MnFe2Pd3Ni6 (space group Pmm2) by DFT (PBE) (remark: another spin order may be lower) => magnetic moment 14.40 μB/formula unit
TaVW6S12Se4 (space group Imm2) by rVV10 (remark: another spin order may be lower) => magnetic moment 1.58 μB/formula unit
CoWI5 (space group Cmme) by r2SCAN+U+rVV10 => magnetic moment 0.00 μB/formula unit
orthorhombic LuFeO3 (space group Pnma) by r2SCAN+D4 (remark: in its own antiferromagnetic order) => magnetic moment 0.00 μB/formula unit
TlIn2Br3 (space group Cmcm) by optB86b-vdW => magnetic moment 0.00 μB/formula unit
Fe5Al4Si (space group P4/mmm) by PBEsol+SOC => magnetic moment 2.46 μB/formula unit
ZnMn2Se4 (space group Fd-3m) by DFT (PBE) => magnetic moment 7.81 μB/formula unit
LaRh6GaGe3 (space group P-6m2) by r2SCAN meta-GGA => magnetic moment 0.00 μB/formula unit
YHf2N3 (space group P-3m1) by r2SCAN meta-GGA => magnetic moment 0.00 μB/formula unit
Hg8ZnTe9 (space group C2) by r2SCAN+rVV10 => magnetic moment 0.00 μB/formula unit
Sr2Lu6O11 (space group P1) by r2SCAN meta-GGA => magnetic moment 0.00 μB/formula unit
Ba7MgGa32O56 (space group C2) by r2SCAN meta-GGA => magnetic moment 0.00 μB/formula unit
barium monoferrite (BaFe2S4) (space group I4/m) by r2SCAN+rVV10 => magnetic moment 0.00 μB/formula unit
Y2BeO4 (space group Pnma) by r2SCAN meta-GGA => magnetic moment 0.00 μB/formula unit
La2TiFeO6 (space group R-3) by DFT-LDA (remark: another spin order may be lower) => magnetic moment 4.0 μB/formula unit
L11 CoPt by vdW-DF-C09 => magnetic moment 2.11 μB/formula unit
AsSe2 (space group C2) by r2SCAN+D4 => magnetic moment 0.00 μB/formula unit
Mn2FeGe (space group Ama2) by DFT (PBEsol) (remark: another spin order may be lower) => magnetic moment 4.67 μB/formula unit
Na5BiO5 (space group C2/m) by r2SCAN meta-GGA => magnetic moment 0.00 μB/formula unit
MoMnCdAl9 (space group P-6m2) by r2SCAN meta-GGA (remark: another spin order may be lower) => magnetic moment 2.53 μB/formula unit
Li2AgAl (space group F-43m) by r2SCAN+rVV10 => magnetic moment 0.00 μB/formula unit
TaNbC (space group P3m1) by rev-vdW-DF2 => magnetic moment 0.00 μB/formula unit
CsFe2Sb2 (space group I4/mmm) by r2SCAN meta-GGA (remark: doubtful: the cells may differ in a second way, such as a distortion that only some of them made, so their differences needn't come from the stated change; another spin order may be lower) => magnetic moment 4.96 μB/formula unit
Sr7Cu4Tc6O21 (space group C2/m) by r2SCAN+U => magnetic moment 0.00 μB/formula unit
LaGaGe (space group I41md) by r2SCAN meta-GGA => magnetic moment 0.00 μB/formula unit
BaMo2O6 (space group P-31m) by HSE06 hybrid DFT (remark: another spin order may be lower) => magnetic moment 2.00 μB/formula unit
Li2CuSn (space group F-43m) by r2SCAN meta-GGA => magnetic moment 0.00 μB/formula unit
LiGdSiO4 (space group I-4) by DFT (PBE) => magnetic moment 0.00 μB/formula unit
Al2CO (space group Pna21) by r2SCAN+rVV10 => magnetic moment 0.00 μB/formula unit
LiCuCoF6 (space group Pc) by r2SCAN+U => magnetic moment 0.00 μB/formula unit
ThBi2 (space group P4/nmm) by r2SCAN+rVV10 => magnetic moment 0.00 μB/formula unit
HfTiNbC3 (space group Imm2) by r2SCAN meta-GGA => magnetic moment 0.00 μB/formula unit